Bi4Si5CO18 in Pm was studied in HSE06, where its unit cell volume equals 378.0 Å³ and its number of formula units Z equals 1.
rutile HfO$_2$ in P4$_2$/mnm was studied in LAK, where its unit cell volume equals 75.71 Å³ and its number of formula units Z equals 2.
Within r²SCAN+rVV10, Sn$_2$NaSb$_2$ in R$\bar{3}$m is found to have a unit cell volume (hexagonal axes, Z = 3) of 453.2 Å³ and a volume per atom of 30.21 Å³.
Within SevenNet-l3i5 (machine-learned potential), AlNb$_4$GeC$_2$ in P$\bar{6}$m2 is found to have a unit cell volume of 118.0 Å³ and a number of atoms in the cell of 8.
IrOsUSi$_2$ in P4/nmm was studied in r2SCAN, where its unit cell volume (Z = 2) equals 166.2 Å³.
Within LDA, CaSr in P4/mmm is found to have a unit cell volume of 86.03 Å³ and a number of formula units Z of 1.
Within r²SCAN+rVV10, anti-K2NiF4-type Ba$_4$Sb$_2$O is found to have a unit cell volume (Z = 2) of 502.2 Å³.
Within r2SCAN, tetragonal BaFe2O5Sm in P4/mmm is found to have a unit cell volume of 116.6 Å³ and a number of formula units Z of 1.
Within r²SCAN+D4, Ag$_2$O$_3$ in Fdd2 is found to have a unit cell volume (Z = 8) of 492.4 Å³ and a volume per atom of 12.31 Å³.
TiO$_2$ in P3$_1$21 was studied in PBEsol, where its unit cell volume equals 177.3 Å³ and its number of formula units Z equals 3.
CdHgSSe in Pmm2 was studied in Stillinger-Weber (force field), where its unit cell volume equals 105.6 Å³, its number of formula units Z equals 1 and its volume per atom equals 26.41 Å³.
AgPt$_2$ in Cmmm was studied in r2SCAN, where its unit cell volume (12 atoms) equals 189.9 Å³ and its volume per atom equals 15.83 Å³.
CuTi$_2$N in P6$_3$/mmc was studied in r²SCAN+rVV10, where its unit cell volume (8 atoms) equals 98.24 Å³.
Fe$_8$MoTi$_3$ in R3m was studied in r2SCAN, where its unit cell volume (hexagonal axes) equals 474.5 Å³ and its number of formula units Z equals 3.
Cs3Ba2UTe6 in C2/m was studied in r²SCAN+rVV10, where its unit cell volume equals 1078 Å³, its number of formula units Z equals 2 and its volume per atom equals 44.93 Å³.
monoclinic Np5S6U in C2/m was studied in r2SCAN, where its unit cell volume equals 538.3 Å³, its number of atoms in the cell equals 24 and its volume per atom equals 22.43 Å³.
Pb$_2$Si$_4$C$_3$Ge$_3$ in Cm was studied in PBEsol, where its unit cell volume equals 399.5 Å³ and its number of formula units Z equals 2.
Within MACE-MPA-0 (machine-learned potential), Al$_3$Cu$_6$Mo$_2$Ta in Cmmm is found to have a unit cell volume of 320.7 Å³, a number of atoms in the cell of 24 and a volume per atom of 13.36 Å³.
Hf$_2$LaNaO$_6$ in Amm2 was studied in PBEsol, where its unit cell volume equals 269.8 Å³ and its number of atoms in the cell equals 20.
Within r2SCAN, NbOF$_3$ in Cc is found to have a unit cell volume of 274.4 Å³ and a number of formula units Z of 4.
Within PBE, Sr2AuN in Cmcm is found to have a unit cell volume (Z = 4) of 384.0 Å³.
Within r2SCAN, TaV2 in I4/mmm is found to have a unit cell volume of 92.28 Å³, a number of formula units Z of 2 and a volume per atom of 15.38 Å³.
AlMoNbTi in P4mm was studied in MACE-MPA-0 (machine-learned potential), where its unit cell volume (4 atoms) equals 66.56 Å³.
Within LAK, KNaBr$_2$ in Fm$\bar{3}$m is found to have a unit cell volume of 453.5 Å³ and a number of formula units Z of 4.